Computed values

Q: What does r²SCAN+rVV10 with HSE06 band edges give for a vacancy on the Se sublattice in Mg2Cd3Se5 (I-4m2, no. 119) (Wyckoff position 2c at (0, 0.5, 0.25), growth conditions giving the defect its lowest formation energy)?
A: The defect formation energy E^f for a mid-gap Fermi level is 1.46 eV.

Task: estimate the r²SCAN with HSE06 band edges result for Ga replacing Ti in beta-aluminum titanate (under the most favorable growth conditions for the defect) (remark: further charges may be stable).
Answer: defect formation energy E^f for a mid-gap Fermi level 0.62 eV

Q: What does r²SCAN with HSE06 band edges give for Tm replacing Sr in SrMgSi (Pnma, no. 62) (under the most favorable growth conditions for the defect)?
A: The defect formation energy E^f for a mid-gap Fermi level is 0.68 eV.

Task: estimate the r²SCAN with HSE06 band edges result for an O self-interstitial in MgSb2O4 (P4_2/mbc, no. 135) (under the most favorable growth conditions for the defect).
Answer: defect formation energy E^f for a mid-gap Fermi level 1.97 eV

Q: What does r²SCAN+rVV10 with HSE06 band edges give for H vacancy in C12H6Li2O4 (P21/c) (site 4e at 0.5 0.05 0.17, in equilibrium with the phases into which the crystal would decompose) (remark: further charges may be stable)?
A: The defect formation energy E^f for a mid-gap Fermi level is 2.17 eV.

Task: estimate the r²SCAN+rVV10 with HSE06 band edges result for Eu replacing In in InAlSb2 (R3m, no. 160) (under the most favorable growth conditions for the defect) (remark: further charges may be stable).
Answer: defect formation energy E^f for a mid-gap Fermi level 1.85 eV

Task: estimate the r²SCAN+rVV10 with HSE06 band edges result for a vacancy on the Sb sublattice in CaZn2Sb2 (P-3m1, no. 164) (under the most favorable growth conditions for the defect) (remark: further charges may be stable).
Answer: defect formation energy E^f for a mid-gap Fermi level 1.97 eV

Q: What does r²SCAN with HSE06 band edges give for Ti on Zr's site in Pb4Zr3TiO12 (P1) (site 1a at 0.14 0.69 0.37, in the growth that favours it most)?
A: The defect formation energy E^f for a mid-gap Fermi level is 0.02 eV.

Q: What does r²SCAN with HSE06 band edges give for a Se antisite on the O site in YScO2Se (P2_1/m, no. 11) (2e site at (0.97, 0.25, 0.1), most favorable growth conditions for the defect)?
A: The defect formation energy E^f for a mid-gap Fermi level is 2.49 eV.

Q: What does r²SCAN with HSE06 band edges give for F replacing O in Ba3CdTa2O9 (barium cadmium tantalate) (P-3m1, no. 164) (most favourable growth environment for this defect, position 6i, (x, y, z) = (0.18, 0.82, 0.69)) (remark: further charges may be stable)?
A: The defect formation energy E^f for a mid-gap Fermi level is -0.02 eV.

Task: estimate the r²SCAN with HSE06 band edges result for Se replacing Sb in half-Heusler ScPtSb (F-43m, no. 216) (under the most favorable growth conditions for the defect) (remark: further charges may be stable).
Answer: defect formation energy E^f for a mid-gap Fermi level 2.00 eV

Task: estimate the r²SCAN with HSE06 band edges result for N replacing O in monoclinic barium disilicate (at (0.24, 0.44, 0.78), Wyckoff 8f, defect E_form minimized over allowed chemical potentials).
Answer: defect formation energy E^f for a mid-gap Fermi level 1.96 eV

Q: What does r²SCAN with HSE06 band edges give for F replacing S in ZnSc2S4 (Fd-3m, no. 227) (under the most favorable growth conditions for the defect)?
A: The defect formation energy E^f for a mid-gap Fermi level is -0.21 eV.

Q: What does r²SCAN with HSE06 band edges give for F replacing Se in MgZn3Se4 (I-42m, no. 121) (under the most favorable growth conditions for the defect)?
A: The defect formation energy E^f for a mid-gap Fermi level is 1.65 eV.

Q: What does r²SCAN+rVV10 with HSE06 band edges give for a vacancy on the Zn sublattice in Zn4TeSe3 (P-43m, no. 215) (under the most favorable growth conditions for the defect) (remark: further charges may be stable)?
A: The defect formation energy E^f for a mid-gap Fermi level is 1.29 eV.

Task: estimate the r²SCAN+rVV10 with HSE06 band edges result for a vacancy on the Sr sublattice in SrCaMgSbAs (Cmc2_1, no. 36) (under the most favorable growth conditions for the defect) (remark: further charges may be stable).
Answer: defect formation energy E^f for a mid-gap Fermi level 2.54 eV

Task: estimate the r²SCAN with HSE06 band edges result for Eu replacing K in K2Sn(NH2)6 (R-3, no. 148) (chemical potentials set by the host's decomposition products) (remark: further charges may be stable).
Answer: defect formation energy E^f for a mid-gap Fermi level -0.38 eV

Task: estimate the r²SCAN+rVV10 with HSE06 band edges result for the H interstitial in tetradymite-type Sb2Te2Se (under the most favorable growth conditions for the defect).
Answer: defect formation energy E^f for a mid-gap Fermi level 1.74 eV

Task: estimate the r²SCAN with HSE06 band edges result for Sb replacing Sn in Nb2NiRuSn2 (I-42d, no. 122) (under the most favorable growth conditions for the defect) (remark: further charges may be stable).
Answer: defect formation energy E^f for a mid-gap Fermi level -0.18 eV

Q: What does r²SCAN+rVV10 with HSE06 band edges give for As replacing Te in SbSiTe3 (R-3, no. 148) (under the most favorable growth conditions for the defect)?
A: The defect formation energy E^f for a mid-gap Fermi level is 0.03 eV.

Task: estimate the r²SCAN+rVV10 with HSE06 band edges result for F on Se's site in Y2MgSe4 (Fd-3m) (in the growth that favours it most).
Answer: defect formation energy E^f for a mid-gap Fermi level 0.33 eV

Q: What does r²SCAN+rVV10 with HSE06 band edges give for interstitial H in MgHg3Te4 (P-43m) (in the growth that favours it most)?
A: The defect formation energy E^f for a mid-gap Fermi level is 1.47 eV.

Q: What does r²SCAN+rVV10 with HSE06 band edges give for Zr on Cu's site in Cu2ZrTe3 (C2/m) (site 4i at 0.05 0 0.15, in the growth that favours it most) (remark: further charges may be stable)?
A: The defect formation energy E^f for a mid-gap Fermi level is 2.19 eV.

Q: What does r²SCAN with HSE06 band edges give for the H interstitial in Y3ScO6 (R-3, no. 148) (under the most favorable growth conditions for the defect) (remark: further charges may be stable)?
A: The defect formation energy E^f for a mid-gap Fermi level is 1.24 eV.